Simulation summary

Zr2Nb2Ru [R3m] by revTPSS (remark: doubtful: it includes the strain energy of another functional's geometry) → alloy formation enthalpy from the R-3m parent compounds Zr4Ru and Nb4Ru 66.29 meV per atom